Calculated properties

Formula  Symmetry  Functional  Size of the longitudinal piezoelectric coefficient d along c [pC/N]
Na2GeS3  No. 36  r2SCAN, for one domain at 0 K  10.0